DFT results

HSEsol run on MgHg2Zn3Te6 in P3m1, -2.4% biaxial strain in the (10-10) plane finished: computed band gap = 1.03 eV
HSE06 run on Gd₂CN₂O₂ in P-3m1 finished: computed band gap = 5.00 eV